r2SCAN predicts that bismuth [C2/m] has a unit cell volume of 135.8 Å³ and a number of atoms in the cell of 4.
r2SCAN+rVV10 predicts that InP [P42/mnm] has a volume of the unit cell of 214.8 Å³, a number of atoms in the cell of 8 and a volume per atom of 26.85 Å³.